First-principles data

NiCO3 in R-3c by r²SCAN+U => electric field gradient Vzz at Ni -0.34 ×10²¹ V/m², Ni-site field-gradient asymmetry parameter 0.00, abs(CQ) for Ni 1.32 MHz, highest-frequency Ni NQR line 0.658 MHz, electric field gradient Vzz at C 2.91 ×10²¹ V/m², C-site field-gradient asymmetry parameter 0.00
Sr₂HfMoO₆ in P2₁/c by r²SCAN+U => electric field gradient Vzz at Sr -3.67 ×10²¹ V/m², Sr-site field-gradient asymmetry parameter 0.70, abs(CQ) for Sr 27.1 MHz, highest-frequency Sr NQR line 4.33 MHz, electric field gradient Vzz at Hf -12.4 ×10²¹ V/m², Hf-site field-gradient asymmetry parameter 0.47